Calculations on Fm-3m PbSe(110) on F-43m ZnTe(110) with r2SCAN+rVV10 with HSE06 band edges yield a barrier height for electrons going from ZnTe to PbSe of -1.64 eV.
With r2SCAN+rVV10 with dielectric-dependent hybrid r2SCAN band edges, we obtain for the cubic Ge(110)/tetragonal CuInSe2(110) heterojunction (remark: this method missed its lab check) a barrier height for electrons going from CuInSe2 to Ge of 0.53 eV. As measured, the interface of Ge with CuInSe2 has a conduction band offset of 0.25 eV (in size, amorphous Ge on fractured CuInSe2, staggered gaps, photoemission).
Calculations on the rhombohedral RbYS2(0001)/trigonal BaMg2Bi2(0001) heterojunction with r2SCAN+rVV10 with HSE06 band edges yield a barrier height for electrons going from BaMg2Bi2 to RbYS2 of 2.80 eV.
With r2SCAN+rVV10 with HSE06 band edges, we obtain for the cubic AlAs(110)/cubic Ge(110) heterojunction (remark: this method missed its lab check) a barrier height for electrons going from Ge to AlAs of 0.02 eV. In the lab, the interface of Ge with AlAs shows a conduction band offset of 0.67 eV (in size, average, amorphous or crystalline Ge on AlAs and AlAs on Ge(100), photoemission).
Calculations on I-42d MgGeP2(101) on I-42d AgGaSe2(101), fit 3 with HSE06 hybrid DFT (remark: this method missed its lab check) yield a barrier height for electrons going from AgGaSe2 to MgGeP2 of 0.58 eV.
Calculations on F-43m AlAs(100) on F-43m GaAs(100), fit 2 with r2SCAN+rVV10 with HSE06 band edges (remark: this method missed its lab check) yield a barrier height for electrons going from GaAs to AlAs of 0.06 eV. Measurements on the interface of GaAs with AlAs find a conduction band offset of 0.29 eV (AlAs's edge is the higher, 300 K).